compound	symmetry	case	method	result
MgMnAsO₆	P-31c, trigonal	-	r²SCAN+U	Fermi-level density of states 0.37 per eV per atom
KLiBeF₄(10-10) slab	P6₃, hexagonal	LiBeF₂ termination above F, from the bulk band edges	r²SCAN	surface EA 1.24 eV